Simulation summary

Calculations on the (010) germanium nitride surface (Pmn21, #31) with DFT (r2SCAN) yield a surface energy per unit area of 1.00 J/m2.
With r2SCAN+rVV10, we obtain for amorphous 45.3SnO2–44.2ZnO–10.5Al2O3 (mol%) (remark: a learned potential made the glass) a density (d) of 5.793 g/cc, a Young's modulus of 127.440 GPa, an average cation coordination of 5.058, an average bond length of 1.998 Å and a ΔEf of -1.971 eV/atom.
Calculations on a native selenium interstitial (Se_{i}) in Ca2SrSe3 (P-3m1, #164) with r2SCAN+rVV10 with HSE06 band edges yield a PL FWHM (300 K, electron capture, initial charge +1) of 0.38 eV.
With r2SCAN+U, we obtain for BaLaMn2O6 (P4/mmm) (remark: metallic, and in good metals electrons carry most of the heat) a B/G ratio of 1.68, a longitudinal wave velocity of 6.84 km/s, a transverse acoustic velocity of 3.94 km/s, a Debye-averaged speed of sound of 4.38 km/s, a TD of 570 K and a κL,min of 1.6 W/(m K).
With rev-vdW-DF2, we obtain for Po3AsP (P2/c, #13) (+0.75% biaxial strain parallel to (100)) a V/N of 29.8 Å³/atom.
With DFT (r2SCAN), we obtain for PtHfSb (Pnma, #62) a first-neighbor distance r(Pt–Sb) of 2.73 Å and a first-neighbor distance r(Hf–Pt) of 2.74 Å.
Calculations on the (11-2) surface of SrHf(AsO4)2 (C2/m) (ending in O over O and O) with DFT (r2SCAN) yield a surface energy per unit area of 0.66 J/m2.
Calculations on Pd2AuNi3Cr2 (Fmmm, #69) with SevenNet-0 (machine-learned potential) yield an elastic Debye temperature θD of 340.2 K.